Q: What does DFT-PBEsol give for MgCdRh8Zn4Ge2 (I4/mmm)?
A: The unit cell volume is 438.6 Å³, the number of formula units Z is 2 and the volume per atom is 13.71 Å³.

Q: What does DFT-PBEsol give for Sc2InN (C2/m)?
A: The unit cell volume (Z = 2) is 133.6 Å³ and the volume per atom is 16.70 Å³.

Task: estimate the DFT-PBE result for Ca2PH (Fd-3m).
Answer: unit cell volume (64 atoms) 1491 Å³

Task: estimate the SevenNet-l3i5 (machine-learned potential) result for Pb2GeSiO8 (P3).
Answer: unit cell volume (12 atoms) 265.2 Å³ and volume per atom 22.10 Å³

Task: estimate the PET-OMat-S (machine-learned potential) result for CrCoB2 (Amm2).
Answer: unit cell volume 65.30 Å³ and number of formula units Z 2

Q: What does r²SCAN+rVV10 give for Ca3PtAs2 (Pnma)?
A: The unit cell volume is 571.0 Å³ and the number of formula units Z is 4.

Q: What does hybrid DFT (HSE06) give for Ca2LaPt2PdPb3 (Amm2)?
A: The unit cell volume is 430.0 Å³ and the number of atoms in the cell is 18.

Task: estimate the DFT-PBEsol result for Ba2SeO (P4/mmm).
Answer: unit cell volume (Z = 1) 117.0 Å³

Task: estimate the DFT (r2SCAN) result for Lu4C2SSe (P-6m2).
Answer: unit cell volume 144.2 Å³, number of formula units Z 1 and volume per atom 18.02 Å³

Task: estimate the DFT-PBEsol result for CeY3Rh4P4 (C2).
Answer: unit cell volume 436.4 Å³ and number of formula units Z 2

Q: What does DFT (r2SCAN) give for Nb4InB2P (P-6m2)?
A: The unit cell volume is 123.1 Å³ and the number of atoms in the cell is 8.

Q: What does vdW-DF-cx give for α-Cd3P2 (P42/nmc)?
A: The unit cell volume (Z = 8) is 933.6 Å³.